DFT results

Compound & Symmetry & Theory & Remark & Magnetic moment per formula unit [μB] \\
\hline
YLu$_{3}$Co$_{4}$C$_{4}$ & I$\bar{4}$2m & BEEF-vdW & another spin order may be lower & 1.81 \\
K$_{2}$MgFeF$_{6}$ & C2/m & r²SCAN+rVV10 & another spin order may be lower & 4.0 \\
Mg$_{31}$Ru$_{32}$BiP$_{32}$ & Cm & GGA-PBEsol & - & 0.00 \\
monoclinic In$_2$Te$_3$U & No. 12 & r²SCAN+rVV10 & - & 2.32 \\
Y$_{4}$BiTe$_{4}$ & P$\bar{3}$m1 & r²SCAN+rVV10 & - & 0.00 \\
LaUAs$_{2}$ & P4/mmm & MS-PBEl & another spin order may be lower & 2.58 \\
KInAt4 & I41/a & r²SCAN & - & 0.00 \\
CsAgF$_{3}$ & I4/mcm & r²SCAN & - & 0.00 \\
LiGe & I4$_{1}$/amd & r²SCAN & - & 0.00 \\
Hf$_{2}$Ni$_{9}$Te & P4/mmm & r²SCAN & - & 0.00 \\
RhAsSe & R3 & r²SCAN+rVV10 & - & 0.00 \\
Fe$_{3}$CoPt$_{3}$ & Cm & r²SCAN & another spin order may be lower & 11.92 \\
Fr$_{2}$MoCuI$_{6}$ & Fm$\bar{3}$m & GGA-PBEsol & not the ground state & 3.0 \\
FeMn$_{6}$Pd & Pmm2 & r²SCAN & doubtful; another spin order may be lower & 11.19 \\
SrCo$_{2}$Sb$_{2}$ & I4/mmm & GGA-PBEsol & - & 1.55 \\
YAgTe$_{2}$ & R3m & HSE & - & 0.00 \\
CsMoSO$_{6}$ & P312 & HSE & another spin order may be lower & 1.00 \\
VOF & I4/m & r²SCAN+U & - & 2.00 \\
Ta$_{4}$NbRe$_{3}$ & Pmmm & r²SCAN & - & 0.00 \\
CsAgF$_{5}$ & P4/mmm & r²SCAN & - & 0.00 \\
SrEu & Cmmm & PBEsol+U & - & 0.00 \\
Cu3GeO2(PO4)2 & P21/m & r²SCAN & - & 0.00 \\
MnAu$_{6}$Zn & P6/mmm & r²SCAN & - & 4.38 \\
SrFeScO$_{4}$ & R3m & r²SCAN+U & - & 0.00 \\